DFT results

1. Ba5Tl3O (P4/nmm, No. 129): r2SCAN magnetic moment per formula unit 0.00 μB
2. kagome iron germanide: HSEsol M_tot per f.u. 2.6 Bohr magnetons
3. Cr2WMo2O12 (Pbcn, No. 60): r2SCAN M_tot per f.u. 0.00 Bohr magnetons
4. Ti4MoCu (P4/mmm): r2SCAN M_tot per f.u. 1.0 Bohr magnetons
5. SrMgS4 (I422, No. 97): HSE06+D3 net moment per formula unit 0.00 μB
6. Ca2Cu2Sn (Cmmm, No. 65): r2SCAN net moment 0.00 μB/formula unit
7. GaGeRuO6 (P42nm, No. 102): r2SCAN magnetic moment 0.00 μB per formula unit
8. Y3VO6 (Ia-3, No. 206): r2SCAN+U (remark: the magnetic order is undecided) magnetic moment per formula unit 2.0 μB